[PET-MAD-S 1.6 (machine-learned potential)] ordered MgS0.2Te0.8 (I-4): energy of formation = -1.19 eV/atom